| compound | space group | functional | volume per atom [Å³ per atom] |
|---|---|---|---|
| PbHgLa | No. 186 | OFR2 | 28.1 |
| AuRh3Y2Ge4 | No. 115 | r²SCAN | 18.0 |